Simulation summary

According to r²SCAN, V3Mn2 in P4/mmm has a hull distance of 8 meV atom⁻¹, a cohesion energy of 4.26 eV/atom, a density of states at the Fermi energy of 0.56 per eV per atom, a bare Sommerfeld coefficient of 6.60 mJ/(mol K²) and a calculated density of 6.72 g/cm³.